Computed values

At the HSE06 level, the $\mathrm{Ti_{Si}}$–$\mathrm{Ge_{Si}}$ center in beta-silicon nitride (remark: Ge_Si–Ti_Si(-3) has rearranged away from the named sites; some electrons of Ge_Si–Ti_Si(-3) may be the host's own; shallow levels aren't counted) shows a q$_{min}$ (most negative stable charge) of -3 e.

At the HSE06 level, the $\mathrm{Hf_{Ge}}$–$\mathrm{F_{O}}$ center in hexagonal germania (remark: F_O–Hf_Ge(-1) has rearranged away from the named sites; shallow levels aren't counted) shows a q$_{min}$ (most negative stable charge) of -1 e.